DFT results

[PBEsol] AsIn₃PSb (space group P3m1): absolute entropy at 298.15 K = 234.42 J/(mol K)
[r2SCAN] iron titanium silicide (Fe₃Ti₂Si) (space group P3̄m1) (remark: doubtful: differences from other cells or methods may come from unequal k-meshes, smearings or other settings): absolute entropy at 298.15 K = 120.30 J/(mol K)
[r2SCAN] δ′-niobium nitride (NbN) (space group P6₃/mmc): absolute entropy at 298.15 K = 30.80 J/(mol K); vs experiment: NbN (phase not stated): standard entropy 34.5 J/(mol K) (298 K)
[PBEsol] NiAs-type IrSn (space group P6₃/mmc): absolute entropy at 298.15 K = 79.36 J/(mol K)
[r2SCAN] GaSiCN (space group P3m1): absolute entropy at 298.15 K = 47.76 J/(mol K)
[r2SCAN] RuB (space group P63/mmc): absolute entropy at 298.15 K = 34.90 J/(mol K)
[PBEsol] ScS (space group P63/mmc): absolute entropy at 298.15 K = 49.50 J/(mol K)
[r2SCAN] strontium cadmium oxide (Sr₂CdO₃) (space group P3̄m1): absolute entropy at 298.15 K = 163.80 J/(mol K)
[PBEsol] Cu-Al compound Cu₃Al (space group P6₃/mmc): absolute entropy at 298.15 K = 120.40 J/(mol K)
[PET-OMAD-S (machine-learned potential)] W-Ru-Pt compound W₂RuPt (space group P4/mmm): absolute entropy at 298.15 K = 140.84 J/(mol K)
[LDA] wurtzite zinc selenide (ZnSe) (space group P6₃mc): absolute entropy at 298.15 K = 71.14 J/(mol K); vs experiment: ZnSe (F-43m): standard entropy 72.12 J/(mol K) (298 K, from fit to measured heat capacities, calorimetry)
[PET-OMAD-S (machine-learned potential)] As₃BGa₂ (space group P3m1): absolute entropy at 298.15 K = 171.84 J/(mol K)